Simulation summary

r2SCAN gives Nᵢ in Y₄ZnSi₃ (Pmm2, #25) a M_tot(host cell + one N atom) − M_tot(host cell) of 0.41 μ_B.